At the DFT-PBEsol level, Mn$_{2}$InGa in P4/mmm (remark: another spin order may be lower) shows a total magnetic moment per formula unit of 4.96 μB.